Computed values

Formula; Space group; Method; Result
CdHgZnSe3; P3m1; Stillinger-Weber (force field); "volume of the conventional unit cell 156.2 Å³; number of formula units Z 1"
MgWN2; P2_1/m; hybrid DFT (HSE06); "volume of the unit cell (Z = 2) 79.20 Å³; volume per atom 9.900 Å³"
Ta2Ir; I4/mmm; DFT (r2SCAN); "volume of the unit cell 100.6 Å³; number of atoms in the cell 6"
Ta4VC5; I4/m; DFT (r2SCAN); unit-cell volume (Z = 2) 216.4 Å³
CuInBi; P6_3mc; hybrid DFT (HSE06); "unit cell volume 144.4 Å³; number of atoms in the cell 6"
NiSn; P63/mmc; SCAN; "volume of the unit cell (4 atoms) 67.15 Å³; volume per atom 16.79 Å³"
PbSe2; P42/mnm; vdW-DF3-opt2; "unit cell volume 187.4 Å³; number of formula units Z 2"
scheelite-type ZrSiO4; -; DFT (r2SCAN); unit-cell volume (Z = 4) 236.7 Å³
BaZn2InSn; P4/nmm; DFT (r2SCAN); cell volume (10 atoms) 253.8 Å³
LaScNb2O8; I-4; SevenNet-l3i5+D3(BJ) (machine-learned potential); "cell volume V (Z = 2) 303.2 Å³; volume per atom 12.63 Å³"
KNb3S6; P-3m1; DFT (r2SCAN); volume of the unit cell (Z = 4) 968.0 Å³
CsCaHClF; Pmmm; hybrid DFT (HSE06); volume of the conventional unit cell (5 atoms) 121.9 Å³
Ca3InSb3; Pnma; r2SCAN+rVV10; cell volume V (Z = 4) 854.3 Å³
BaMg3O4; Cmmm; MACE-MPA-0 (machine-learned potential); "unit cell volume 204.3 Å³; number of atoms in the cell 16"
Cs2ZrO3; Cmcm; DFT (r2SCAN); "volume of the unit cell (24 atoms) 522.2 Å³; volume per atom 21.76 Å³"
Hf3SnN; Cmcm; DFT (r2SCAN); conventional cell volume (Z = 4) 349.9 Å³
SrCaLa2Pt; P4/mmm; r2SCAN+SOC; "unit cell volume 196.3 Å³; number of atoms in the cell 5"
UPb3; P4/mmm; DFT (PBEsol); "cell volume V 106.3 Å³; number of atoms in the cell 4; volume per atom 26.57 Å³"
ScOF; Pmmn; vdW-DF-cx; "conventional cell volume (6 atoms) 70.13 Å³; volume per atom 11.69 Å³"
LiSi2N3; Cmc2_1; DFT (LDA); "unit-cell volume 228.8 Å³; number of atoms in the cell 24"
SrMgCdSbBi; Cm; PET-OMat-S (machine-learned potential); "unit cell volume (Z = 2) 320.4 Å³; volume per atom 32.04 Å³"
MgZnTi2O6; R3; rigid-ion Morse (force field); "unit cell volume (hexagonal axes) 313.9 Å³; number of formula units Z 3; volume per atom 10.46 Å³"
CoSnBr5F; P21; DFT (r2SCAN); "unit cell volume 469.3 Å³; number of atoms in the cell 16; volume per atom 29.33 Å³"
Sc2AsPSe6Te2; P1; PET-OMat-S (machine-learned potential); "unit cell volume 357.3 Å³; number of atoms in the cell 12"